formula  space group  functional  remark  result
rhombohedral Zn2Cu2MgO5  R3m, no. 160  HSE06  -  volume of the unit cell (hexagonal axes) 350.7 Å³; number of atoms in the cell 30
orthorhombic ordered InP0.5Sb0.5  Pmn21, no. 31  PBE  -  volume of the unit cell (8 atoms) 248.6 Å³
hexagonal silver(I) cyanide  P6mm, no. 183  optB86b-vdW  doubtful: it relaxed to a cell whose proportions differ from the given one's by over 8%  volume of the unit cell 51.46 Å³; number of atoms in the cell 3
orthorhombic ordered In0.5Al0.5As0.5Sb0.5  Pmm2, no. 25  PBEsol  -  volume of the unit cell (4 atoms) 113.6 Å³
hexagonal Al3ScB8  P6/mmm, no. 191  PET-OMAD-S (machine-learned potential)  -  volume of the unit cell 105.0 Å³; number of atoms in the cell 12
monoclinic ordered Sn0.5Si2.5Ge2C  Cm, no. 8  GFN1-xTB (tight binding)  -  volume of the unit cell 455.1 Å³; number of atoms in the cell 24
orthorhombic InBAsSb  Pmm2, no. 25  PBEsol  -  volume of the unit cell (Z = 1) 89.81 Å³; volume per atom 22.45 Å³
K2NaYF6  Fm-3m  PBE  -  volume of the unit cell 701.4 Å³; number of atoms in the cell 40